DFT results

InCu2BSe4 (I-4), Be_B defect by r²SCAN with HSE06 band edges -> acceptor ionization energy (-1/0) 0.11 eV, (-1/0) thermodynamic transition level below the conduction band edge 1.61 eV
ZnNi7As2 (I4/mmm) by r2SCAN -> ħω_p 4.01 eV, Fermi-surface rms average of vF 4.00 ×10⁵ m/s, product of electrical resistivity ρ and carrier mean free path λ 13.3 ×10⁻¹⁶ Ω m², ħω_p,min 3.75 eV, largest intraband plasma frequency 4.49 eV, resistivity scaling figure of merit ρλ for the best axis 10.7 ×10⁻¹⁶ Ω m²
TiBaF6 (Cmme) by r²SCAN+D3(BJ) (remark: without LO-TO splitting) -> highest-frequency Γ mode without LO–TO splitting 585 1/cm
GaPtRuHf (I-4m2) by r2SCAN -> product of resistivity and electron mean free path along the least favourable axis 90.8 ×10⁻¹⁶ Ω m²
AuLaS2 (Pnnm) by HSE06 -> calculated E_gap 2.3 eV
Sn2Cu2Eu (C2/m), (1 0 0) surface, outermost layer half a plane of Eu, subsurface Sn by r2SCAN -> scalar surface stress ½ Tr f (positive if tensile) -0.2 N/m
Ag3PtPd3 (R-3) by r2SCAN -> Pd 4d orbital occupancy per atom 9.4, occupied Pd 4d band center relative to the Fermi level -2.16 eV, Pt 5d orbital occupancy per atom 9.2, occupied Pt 5d band center relative to the Fermi level -2.36 eV, Ag 4d orbital occupancy per atom 9.8, occupied Ag 4d band center relative to the Fermi level -4.29 eV
TiSc3Mg2S8 (R-3m) by HSE06 -> calculated E_gap 1.7 eV